orthorhombic Ba₃Pd₆Pb₅ (Immm) was studied in GGA-PBEsol, where its shear modulus equals 20 GPa and its elastic modulus (E) equals 55 GPa.

Within r²SCAN, tetragonal BaLa₂PdO₅ (P4/mbm) is found to have a shear modulus of 52.0 GPa, an elastic modulus (E) of 137 GPa, a Poisson ratio (ν) of 0.32, a density ρ of 7.09 g cm⁻³, a bulk modulus −V(∂P/∂V) of 123 GPa and an A^U of 0.22.